First-principles data

At the DFT-r2SCAN level, PdPaS₃ [#14] shows a mean Bader charge (Pd) of 0.25 e, a mean Bader charge (Pa) of 2.28 e and a mean Bader charge (S) of -0.84 e.
At the DFT-r2SCAN level, CsHg₂F₈ [#71] shows a mean Bader charge (Cs) of 0.96 e, a mean Bader charge (Hg) of 1.74 e and a mean Bader charge (F) of -0.56 e.
According to DFT-r2SCAN, Ca2Cu6P5 [I4/mmm] has a mean Bader charge (Ca) of 1.41 e, a mean Bader charge (Cu) of 0.23 e and a mean Bader charge (P) of -0.84 e.
At the DFT-r2SCAN level, Bi₂CmO₄I [#123] shows a mean Bader charge (Bi) of 1.83 e, a mean Bader charge (Cm) of 2.17 e, a mean Bader charge (O) of -1.29 e and a mean Bader charge (I) of -0.65 e.
According to DFT-r2SCAN, Sr₂Rh₃AgSb₄ [#115] has a mean Bader charge (Sr) of 1.42 e, a mean Bader charge (Rh) of -0.79 e, a mean Bader charge (Ag) of -0.24 e and a mean Bader charge (Sb) of -0.06 e.
According to r2SCAN+rVV10, Cs₂NaTl₃Cl₆ [#12] has a mean Bader charge (Cs) of 0.85 e, a mean Bader charge (Na) of 0.89 e, a mean Bader charge (Tl) of 0.72 e and a mean Bader charge (Cl) of -0.79 e.
According to DFT-r2SCAN, Ti₄GaAl [#12] has a mean Bader charge (Ti) of 0.56 e, a mean Bader charge (Ga) of -1.37 e and a mean Bader charge (Al) of -0.87 e.
At the DFT-r2SCAN level, stannite CuZn₂GaS₄ shows a mean Bader charge (Cu) of 0.53 e, a mean Bader charge (Zn) of 0.96 e, a mean Bader charge (Ga) of 1.31 e and a mean Bader charge (S) of -0.94 e.
At the r2SCAN+rVV10 level, TcC₄H₆S₄ [#12] shows a mean Bader charge (Tc) of 1.00 e, a mean Bader charge (C) of -0.16 e, a mean Bader charge (H) of 0.08 e and a mean Bader charge (S) of -0.21 e.
At the DFT-r2SCAN level, Fr₂AgGa₃F₁₂ [#166] shows a mean Bader charge (Fr) of 0.96 e, a mean Bader charge (Ag) of 0.81 e, a mean Bader charge (Ga) of 2.21 e and a mean Bader charge (F) of -0.78 e.
According to DFT-r2SCAN, NbCoAu [#63] has a mean Bader charge (Nb) of 1.21 e, a mean Bader charge (Co) of -0.59 e and a mean Bader charge (Au) of -0.62 e.
At the DFT-r2SCAN level, Zn₅Ga [#189] shows a mean Bader charge (Zn) of 0.02 e and a mean Bader charge (Ga) of -0.11 e.